- Ni3IrGe4 in Pm: r²SCAN imaginary part of the interband dielectric function at 3 eV 15, imaginary part of the interband dielectric function at 5 eV 14